The (001) face of monoclinic Ag$_3$CsSe$_2$ (C2/m) (outermost layer Cs, subsurface Se, from the bulk band edges) was studied in HSE06 hybrid DFT, where its surface ionisation energy equals 2.79 eV.
Within r²SCAN+U, the (100) face of orthorhombic CrF$_5$Rb$_2$ (Pnma) (outermost layer Rb (out of RbCr), subsurface 2 F, F, Cr (out of RbCr), Rb$_2$F$_4$ and RbCr, from the bulk band edges) is found to have a surface ionisation energy of 5.77 eV.
Within HSE06 hybrid DFT, the (10$\bar{1}$0) face of trigonal Pb$_3$Se$_2$Te (P$\bar{3}$m1) (11.4 Å film) is found to have a surface ionisation energy of 5.17 eV.
The (111) face of brannerite-type copper(II) metavanadate (C2/m) (outermost layer O, subsurface 2 O, from the bulk band edges) was studied in HSE06 hybrid DFT, where its surface ionisation energy equals 8.66 eV.
The (100) face of tetragonal BaLaMgO$_6$Ru (I$\bar{4}$) (outermost layer half a plane of O, subsurface half a plane of O and BaLaMgRuO$_2$, from the bulk band edges) was studied in HSE06 hybrid DFT, where its surface ionisation energy equals 6.56 eV.
Within HSE06 hybrid DFT, the (001) surface of CuTaO3 (C2/m) (ending in half a plane of Cu over O, from the bulk band edges) is found to have a surface ionisation energy of 6.17 eV.
Within HSE06 hybrid DFT, the (110) surface of C20H32CdN4O6S2 (P-1) (ending in OH2 over OH2 and CH, from the bulk band edges) is found to have a surface ionisation energy of 6.64 eV.
The (001) surface of Sr3Ta2O8 (C2/c) (ending in half a plane of Sr over O, O, Ta, O, O, Sr, O, O, Ta, O, O, 2 Sr and O, from the bulk band edges) was studied in r2SCAN meta-GGA, where its surface ionisation energy equals 6.13 eV.
Within mBEEF, the (010) face of orthorhombic MgSnSr (Pnma) (7.3 Å film) is found to have a surface ionisation energy of 3.67 eV.
The (100) face of monoclinic Ba$_2$Cu$_5$S$_6$Y (C2/m) (outermost layer Ba, subsurface S, from the bulk band edges) was studied in HSE06 hybrid DFT, where its surface ionisation energy equals 3.04 eV.
The (01$\bar{1}$2) face of trigonal SSr$_3$Te$_2$ (P$\bar{3}$m1) was studied in r²SCAN+rVV10, where its surface ionisation energy equals 4.50 eV.
The (11$\bar{2}$3) face of huntite-type yttrium gallium borate (outermost layer half a plane of O, subsurface half a plane of Ga, B, 2 O, half a plane of O, O, half a plane of B, Ga, 2 O, 2 O, B (out of BO) and 2 Ga, from the bulk band edges) was studied in HSE06 hybrid DFT, where its surface ionisation energy equals 8.60 eV.
The (100) face of double perovskite strontium iron rhenium oxide (I4/m) (5.5 Å film) was studied in r²SCAN+rVV10, where its surface ionisation energy equals 3.97 eV.
The (010) face of orthorhombic F$_3$FeK$_2$O$_4$S (Pbcn) (outermost layer 2 O, subsurface S, 2 O, 2 K, F and 2 F, from the bulk band edges) was studied in HSE06 hybrid DFT, where its surface ionisation energy equals 8.85 eV.
The (210) surface of SrGa2Sb2 (P2/m) was studied in r2SCAN meta-GGA, where its surface ionisation energy equals 3.94 eV.
Within HSE06 hybrid DFT, the (11$\bar{1}$) face of monoclinic BaGa$_2$O$_8$Si$_2$ (C2/c) (outermost layer O, subsurface GaSi, 2 O and 4 O, from the bulk band edges) is found to have a surface ionisation energy of 7.94 eV.
Within HSE06 hybrid DFT, the (001) face of monoclinic barium tellurate (BaTeO$_4$) (P2$_1$/c) (outermost layer O, subsurface Ba, from the bulk band edges) is found to have a surface ionisation energy of 6.44 eV.
Within DFT-LDA, the (100) surface of MgZrN2 (Pnma) (9.6 Å film) is found to have a surface ionisation energy of 4.63 eV.
Within MS0, the (11-20) surface of BaSrPBr (R3m) (9.0 Å film) is found to have a surface ionisation energy of 3.24 eV.
The (100) face of orthorhombic strontium dioxide (SrO$_2$) (Pnma) (outermost layer SrO$_2$, subsurface SrO$_2$, from the bulk band edges) was studied in HSE06 hybrid DFT, where its surface ionisation energy equals 4.79 eV.
The (010) face of orthorhombic ordered Sn$_{0.5}$Si$_{0.5}$O$_2$ (Cmmm) (9.7 Å film) was studied in r2SCAN meta-GGA, where its surface ionisation energy equals 7.26 eV.
The (010) surface of MnFeV4O12 (C2) (ending in 2 O over MnV2, from the bulk band edges) was studied in HSE06 hybrid DFT, where its surface ionisation energy equals 7.06 eV.
Within HSE06 hybrid DFT, the (110) face of tetragonal AsCa$_4$OSb (I4mm) (outermost layer half a plane of Ca, subsurface Ca$_2$SbAsO, from the bulk band edges) is found to have a surface ionisation energy of 2.78 eV.
The (110) face of tetragonal ordered AlSb$_{0.5}$P$_{0.5}$ (I$\bar{4}$2d) (outermost layer Al, subsurface SbP, from the bulk band edges) was studied in r²SCAN+rVV10, where its surface ionisation energy equals 5.41 eV.